DFT results

At the r2SCAN meta-GGA level, CdSe [P3121] shows a unit cell volume (6 atoms) of 153.3 Å³. According to PET-MAD-S 1.6 (machine-learned potential), Na2TcF6 [P-3m1] has a cell volume (9 atoms) of 110.2 Å³. At the rev-vdW-DF2 level, HfSTe [Aem2] shows a unit cell volume of 319.6 Å³, a number of atoms in the cell of 12 and a volume per atom of 26.63 Å³. At the DFT (PBEsol) level, orthorhombic Ba1 O6 Sr1 Zr2 [No. 38] shows a unit-cell volume (20 atoms) of 286.5 Å³. At the r2SCAN meta-GGA level, hexagonal Al6 Ge2 Ru1 [No. 189] shows a volume of the conventional unit cell of 147.6 Å³ and a number of formula units Z of 1. At the HISS level, rhombohedral As1 P3 S4 Sc8 [No. 166] shows a unit cell volume (hexagonal axes, 48 atoms) of 877.2 Å³ and a volume per atom of 18.27 Å³. According to PET-MAD-S 1.6+D3(BJ) (machine-learned potential), C4Br4S3 [P-1] has a unit cell volume of 501.6 Å³ and a number of atoms in the cell of 22. At the r2SCAN meta-GGA level, hexagonal lanthanum indate (LaInO3) [No. 194] shows a conventional cell volume of 157.1 Å³ and a number of atoms in the cell of 10.